First-principles data

With r2SCAN, we obtain for Ca3Mg2Ni2As4 [No. 164] a cell volume per atom of 21 Å3/atom.
With r2SCAN, we obtain for SrCa3Ag [No. 11] a cell volume per atom of 39 Å3/atom.
With r2SCAN, we obtain for MgCdSi2P4 [No. 82] a cell volume per atom of 21 Å3/atom.
Calculations on Co2PdZn8 [Immm] with r2SCAN yield a cell volume per atom of 14 Å3/atom.